Computed values

vdW-DF-cx predicts that Ca4ZnO5 (#79) has a cell volume (Z = 2) of 259.6 Å³.